Computed values

LaSc3Ga4 (No. 51)
functional: DFT (r2SCAN)
nearest-neighbour Ga–Ga distance: 2.87 Å
shortest Sc–Ga bond length: 2.89 Å
shortest La–Ga bond length: 3.14 Å

TiSnSe3 (P21/m)
functional: r2SCAN+rVV10
shortest Ti–Se bond length: 2.55 Å
shortest Sn–Se bond length: 2.69 Å